## CsPt5SnTe2 (Cmmm)
DFT (r2SCAN) results
unit cell volume (Z = 2): 430.4 Å³

## Na2ZnFeF6 (Amm2)
DFT (PBEsol) results
unit cell volume (40 atoms): 459.4 Å³
volume per atom: 11.48 Å³

## Zr2P2S (P63/mmc)
DFT (PBEsol) results
cell volume: 202.9 Å³
number of formula units Z: 2
volume per atom: 20.29 Å³

## TiSn3S4Se4 (C2/m)
DFT (PBEsol) results
cell volume V: 573.2 Å³
number of formula units Z: 2

## InGaP2 (R3m)
hybrid DFT (HSE06) results
unit cell volume (hexagonal axes): 552.4 Å³
number of formula units Z: 6

## LaNi2SbO6 (C2/m)
r2SCAN+rVV10 results
unit cell volume: 266.2 Å³
number of atoms in the cell: 20

## SnTa2O6 (C2/c)
hybrid DFT (HSE06) results
unit-cell volume: 468.0 Å³
number of atoms in the cell: 36
volume per atom: 13.00 Å³

## rock-salt ZrC
DFT (PBE) results
conventional cell volume (8 atoms): 104.5 Å³

## MnAg3 (P4/nmm)
DFT (r2SCAN) results
cell volume V: 134.5 Å³
number of formula units Z: 2

## In6P5As (C222)
GFN1-xTB (tight binding) results
cell volume: 643.8 Å³
number of formula units Z: 2

## Y2Hf3ScRh6 (I4mm)
PET-OMat-S (machine-learned potential) results
volume of the unit cell: 440.3 Å³
number of atoms in the cell: 24

## K2SnAs2S6 (P-3)
r2SCAN+rVV10 results
unit-cell volume: 277.4 Å³
number of atoms in the cell: 11

## Fe3Ni2 (C2/m)
PET-OMat-S (machine-learned potential) results
cell volume: 113.6 Å³
number of atoms in the cell: 10

## YGe3 (Cmcm)
DFT (r2SCAN) results
cell volume: 330.9 Å³
number of atoms in the cell: 16
volume per atom: 20.68 Å³

## Ni3IrZn4 (P4/mmm)
DFT (r2SCAN) results
unit-cell volume (8 atoms): 96.64 Å³

## NaAg7Cd16Al8S32 (I-42m)
r2SCANh results
cell volume V: 2985 Å³
number of atoms in the cell: 128

## CaNiAs2 (P21/m)
DFT (r2SCAN) results
unit cell volume (8 atoms): 155.0 Å³

## OsSb2 (Pnnm)
OFR2 results
cell volume (Z = 2): 128.3 Å³

## WMoCo6 (P-6m2)
DFT (PBEsol) results
unit cell volume (8 atoms): 89.43 Å³

## Ba4HfTi3O12 (I4mm)
hybrid DFT (HSE06) results
conventional cell volume (40 atoms): 528.0 Å³

## Ba2Se2S (Cmc21)
DFT (PBEsol) results
conventional cell volume (20 atoms): 605.6 Å³

## BaCa2Bi2 (Cmc21)
r2SCAN+rVV10 results
unit-cell volume (20 atoms): 749.0 Å³
volume per atom: 37.45 Å³

## Zr4TiNb3Ge4 (I-42m)
vdW-DF2 results
unit cell volume (24 atoms): 474.8 Å³

## Lu2Sc4Al2N (I4/mmm)
r2SCAN+SOC results
unit cell volume (18 atoms): 364.5 Å³